Calculated properties

compound & functional & heat of fusion by ab initio dynamics [kJ/mol] & change of volume on melting [%] & volume of the crystal at the calculated melting point, by ab initio dynamics [Å³ per atom] & density of the melt at the calculated melting point, by ab initio dynamics [g/cm³] & density of states at the Fermi level of the melt at the calculated melting point, by ab initio dynamics [per eV and atom] \\
\hline
half-Heusler AuBiCa & ab initio molecular dynamics (r2SCAN, at a learned potential's melting point) & 71.7 & 4.6 & 29.15 & 8.10 & 0.38 \\